ZrOTe (P4/nmm) by r2SCAN with independent particles and r2SCAN's gap, where absorption reaches 1 per μm (remark: by direct transitions alone, 0.49 eV above the indirect gap) → photon energy at which the absorption coefficient reaches 1 μm⁻¹ 1.39 eV
Na3NbS4 (I-42m) by r2SCAN with independent particles and HSE06's gap, where absorption reaches 1 per μm (remark: by direct transitions alone, 0.26 eV above the indirect gap) → photon energy at which the absorption coefficient reaches 1 μm⁻¹ 3.64 eV